r2SCAN gives YSeF [P21/m, monoclinic] a Pugh ratio (K/G) of 2.46, a longitudinal sound velocity of 4.86 km s⁻¹, a transverse sound velocity of 2.49 km s⁻¹, a mean sound speed of 2.79 km s⁻¹, a Debye temperature θ_D of 299 K and a minimum phonon thermal conductivity of 0.71 W m-1 K-1.
r2SCAN predicts that CsLu(SeO4)2 [P-3, trigonal] has a Pugh ratio (K/G) of 1.16, a longitudinal sound velocity of 2.81 km s⁻¹, a transverse sound velocity of 1.78 km s⁻¹, a mean sound speed of 1.96 km s⁻¹, a Debye temperature θ_D of 220 K and a minimum phonon thermal conductivity of 0.50 W m-1 K-1.
r2SCAN+rVV10 gives La3Y3ScSe8 [R-3m] (remark: metallic, and in good metals electrons carry most of the heat) a Pugh ratio (K/G) of 1.84, a longitudinal sound velocity of 4.67 km s⁻¹, a transverse sound velocity of 2.62 km s⁻¹, a mean sound speed of 2.92 km s⁻¹, a Debye temperature θ_D of 290 K and a minimum phonon thermal conductivity of 0.62 W m-1 K-1.
r2SCAN gives HfTiZnN [Cmcm, orthorhombic] (remark: metallic, and in good metals electrons carry most of the heat) a Pugh ratio (K/G) of 1.48, a longitudinal sound velocity of 5.88 km s⁻¹, a transverse sound velocity of 3.50 km s⁻¹, a mean sound speed of 3.88 km s⁻¹, a Debye temperature θ_D of 483 K and a minimum phonon thermal conductivity of 1.3 W m-1 K-1.